tetragonal CuAlOSe (#129) by DFT (r2SCAN) → B 106 GPa
tetragonal Sc2TiNbGe2 (#115) by PBEsol+DMFT → largest long-lived d-shell local moment in the paramagnetic state 0.149 μB, largest instantaneous d-electron local moment 1.743 μB, quasi-particle mass in units of the bare band mass 1.062